Q: What does r2SCAN give for a He interstitial (He_i) in Ti6MgC3O6 (#162)?
A: The single-atom helium binding energy in the host is -0.61 eV, the ΔV_rel(He_i) is 4.2 Å3 and the He-induced change in net cell magnetic moment (one atom added) is 0.00 μB.

Task: estimate the r2SCAN result for interstitial He in Ti7N8 (Fm-3m) (remark: in a cell of 15 atoms).
Answer: single-atom helium binding energy in the host -1.10 eV and ΔV_rel(He_i) 2.1 Å3